Simulation summary

We ran r²SCAN on TiSiO4 (space group F-43m) and found that its first-neighbor distance r(Si–O) is 1.62 angstrom and its first-neighbor distance r(Ti–O) is 1.80 angstrom. When TlCuHfS3 (space group Cmcm) is calculated with r²SCAN, the rms vibrational amplitude of thallium along a single axis at T = 298 K is 0.181 angstrom, the rms vibrational amplitude of copper along a single axis at T = 298 K is 0.117 angstrom, the rms vibrational amplitude of hafnium along a single axis at T = 298 K is 0.090 angstrom and the rms vibrational amplitude of sulfur along a single axis at T = 298 K is 0.092 angstrom. When Na on Pb's site in NaPbB5O9 (space group P21/c) is calculated with r²SCAN with HSE06 band edges (remark: further charges may be stable), the transition level ε(-/0) measured from the VBM is 2.07 eV and the transition level ε(-/0) measured down from the CBM is 3.88 eV. We ran r²SCAN on orthorhombic Sc2NiAl (space group No. 25) and found that its absorptive part of the interband relative permittivity at 0.5 eV is 49, its absorptive part of the interband relative permittivity at 0.75 eV is 37, its absorptive part of the interband relative permittivity at 1 eV is 19, its absorptive part of the interband relative permittivity at 1.25 eV is 18, its absorptive part of the interband relative permittivity at 1.5 eV is 21 and its absorptive part of the interband relative permittivity at 2 eV is 15. We ran r²SCAN+U on triclinic CuNi2TeO6 (space group No. 1) and found that its elastic modulus c24 is 22.4 GPa, its elastic modulus c25 is -9.8 GPa, its elastic modulus c26 is -5.1 GPa, its elastic modulus c34 is 22.8 GPa, its elastic modulus c35 is -10.5 GPa and its elastic modulus c36 is 2.1 GPa. We ran rev-vdW-DF2 on monoclinic Hf2ZrS2Se2Te2 (space group No. 12) and found that its computed VBM–CBM gap is 0.0 eV. We ran r²SCAN+rVV10 with HSE06 band edges on the Sn(101)/MgO(100) interface (remark: this method failed a lab check: a barrier's change between two metals on one substrate) and found that its φ_Bn is 3.88 eV and its φ_Bp is 2.81 eV. When O vacancy in La2MgGeO6 (space group R-3) is calculated with r²SCAN with HSE06 band edges, the ZPL position for hole capture by a center of charge 0 is 3.26 eV, the lattice relaxation energy for hole capture by the 0 charge state is 1.42 eV, the average phonon energy ⟨ħω⟩ for hole trapping at a defect of charge 0 is 49 meV, the Huang–Rhys factor S (lower bound, hole capture, q = 0) is 28.8, the classical barrier for nonradiative hole capture in charge state 0 is 0.60 eV and the E_em (radiative h⁺ capture, initial charge 0) is 1.85 eV. When monoclinic LiPr2(CN2)2F3 (space group No. 15) is calculated with r²SCAN, the mean atomic volume is 12 Å³/atom. We ran r²SCAN+rVV10 with HSE06 band edges on the TiSe(10-10)/Ba4Sb2O(001) interface (remark: this method failed a lab check: a barrier's change between two metals on one substrate) and found that its φ_Bn is 0.523 eV and its φ_Bp is 0.433 eV. When orthorhombic InBi5 (space group No. 65) is calculated with r²SCAN+rVV10, the absorptive part of the interband relative permittivity at 3 eV is 13 and the absorptive part of the interband relative permittivity at 5 eV is 2.9. When tetragonal Ni2Al (space group No. 139) (on the lattice of Pt2Al) is calculated with MACE-MPA-0 (machine-learned potential), the lowest Γ-point phonon frequency excluding acoustic modes (imaginary reported as negative) is 77.86 1/cm. We ran r²SCAN on monoclinic ordered Mg0.5Zn0.5S (space group No. 8) and found that its maximum Pockels coefficient r_max is 1.08 pm/V, its maximum electro-optic figure of merit n³r is 10.5 pm/V and its largest electro-optic n³r normalised to the permittivity along the field is 1.43 pm/V. When orthorhombic FeAl2 (space group No. 70) is calculated with r²SCAN, the modulus of rigidity (G) is 84.5 GPa, the Young's modulus is 205 GPa, the lateral contraction ratio ν is 0.21, the ρ is 4.66 g/cm^3, the bulk modulus is 119 GPa and the universal anisotropic index is 0.67. We ran MACE-MPA-0 (machine-learned potential) on tetragonal Ti4ZrN4 (space group No. 87) (-1.5% biaxial strain in the (001) plane) and found that its mean atomic volume is 11 Å³/atom. We ran r²SCAN+rVV10 on C8H7Cl2N3S (space group P-1) and found that its hull distance is 317 meV atom⁻¹, its cohesive energy E_c is 4.72 eV atom⁻¹ and its ρ is 1.65 g/cm^3.